Computed values

| Formula | Space group | Theory | Remark | Formation energy [eV per atom] |
|---|---|---|---|---|
| Al$_{3}$GaTeSe$_{2}$S | Pm, #6 | MS2 | doubtful: it includes the strain energy of another functional's geometry | -0.72 |
| LiSr$_{2}$AgSb$_{2}$ | P$\bar{6}$m2, #187 | BEEF-vdW | - | -0.84 |